DFT results

With WC, we obtain for zinc-blende SiGe a unit cell volume (8 atoms) of 170.1 Å³ and a volume per atom of 21.27 Å³.

Calculations on ZnI2 in Ibam with HSE06+D3 yield a unit cell volume (Z = 4) of 429.7 Å³ and a volume per atom of 35.81 Å³.

With rigid-ion Morse (force field), we obtain for Sc2O3 in P-3m1 a unit cell volume (5 atoms) of 58.74 Å³.

Calculations on Zr4CN3 in Pm-3m with r²SCAN yield a unit cell volume (8 atoms) of 98.40 Å³.

With r²SCAN, we obtain for Nb2WGe2 in P4/mbm a unit cell volume of 161.7 Å³, a number of atoms in the cell of 10 and a volume per atom of 16.17 Å³.

With PBEsol, we obtain for Ti2CoCuAl4 in R-3m a unit cell volume (hexagonal axes) of 333.8 Å³ and a number of formula units Z of 3.

Calculations on Y2Au2Al in Cmmm with PET-MAD-S 1.6 (machine-learned potential) yield a unit cell volume (10 atoms) of 225.0 Å³.

Calculations on HfZrO2 in P321 with LAK yield a unit cell volume of 156.1 Å³ and a number of formula units Z of 3.

Calculations on BGa2As2Sb in P3m1 with r²SCAN yield a unit cell volume of 127.4 Å³ and a number of atoms in the cell of 6.

With PBEsol, we obtain for Fe3As in Pm-3n a unit cell volume (Z = 2) of 93.24 Å³.

With PET-OMat-S (machine-learned potential), we obtain for Fe3Co3Cd2C2 in P4mm a unit cell volume of 114.4 Å³ and a number of atoms in the cell of 10.

Calculations on Cs4CoO4 in I-4 with PBE yield a unit cell volume (18 atoms) of 483.5 Å³.

With r²SCAN, we obtain for SrCoPH in P4/nmm a unit cell volume of 127.0 Å³ and a number of atoms in the cell of 8.

With MACE-MPA-0 (machine-learned potential), we obtain for CsRbThBaS4 in P2/m a unit cell volume of 270.1 Å³ and a number of formula units Z of 1.

Calculations on MgCd5Se6 in P3m1 with PBEsol yield a unit cell volume of 334.9 Å³ and a number of atoms in the cell of 12.

With PBEsol, we obtain for CoAs2O6 in P-31m (remark: not the ground state) a unit cell volume of 88.37 Å³ and a number of atoms in the cell of 9.

With r²SCAN+U, we obtain for Tl2FePdF6 in P4/mmm a unit cell volume of 152.9 Å³ and a number of formula units Z of 1.

With r²SCAN+U, we obtain for double perovskite Bi2NiMnO6 in P2_1/c a unit cell volume (20 atoms) of 231.8 Å³ and a volume per atom of 11.59 Å³.

With PET-MAD-S 1.6 (machine-learned potential), we obtain for AlB2NSb2 in P3m1 a unit cell volume of 95.15 Å³, a number of formula units Z of 1 and a volume per atom of 15.86 Å³.

With HSEsol, we obtain for alpha-BaZn2As2 in Pnma a unit cell volume of 451.0 Å³, a number of formula units Z of 4 and a volume per atom of 22.55 Å³.

Calculations on YPt2Si2 in I4/mmm with r²SCAN yield a unit cell volume (Z = 2) of 171.0 Å³.

Calculations on FeBe in P4/mmm with r²SCAN yield a unit cell volume (2 atoms) of 19.16 Å³ and a volume per atom of 9.580 Å³.

With OFR2, we obtain for Pd3Cu in I4/mmm a unit cell volume (Z = 2) of 111.2 Å³ and a volume per atom of 13.90 Å³.

With OFR2, we obtain for MgZn2NiO4 in Cmmm a unit cell volume (Z = 2) of 151.1 Å³.

Calculations on LuSc3In2F14 in Imm2 with r²SCAN yield a unit cell volume (Z = 2) of 595.2 Å³.

Calculations on La6Al2O in Fm-3m with r²SCAN yield a unit cell volume of 1035 Å³, a number of atoms in the cell of 36 and a volume per atom of 28.74 Å³.

Calculations on BeZn3TeS3 in R3m with HSE12 yield a unit cell volume (hexagonal axes, 24 atoms) of 489.6 Å³ and a volume per atom of 20.40 Å³.

With PBEsol, we obtain for GaGeO3 in P-31m a unit cell volume of 126.8 Å³, a number of formula units Z of 2 and a volume per atom of 12.68 Å³.

Calculations on CdZnTe2 in P3m1 with PBE yield a unit cell volume of 130.8 Å³ and a number of atoms in the cell of 4.

Calculations on HgS in R3m with r²SCAN+rVV10 yield a unit cell volume (hexagonal axes) of 461.1 Å³ and a number of formula units Z of 9.

Calculations on CdSnSe2 in P-4m2 with WC yield a unit cell volume (4 atoms) of 129.3 Å³.

Calculations on Ag2SiO3 in Pmmn with PBEsol yield a unit cell volume of 151.2 Å³ and a number of formula units Z of 2.